1. Ga1 N4 Sc3 (R-3m): TPSS unit cell volume (hexagonal axes) 264.3 Å³, number of formula units Z 3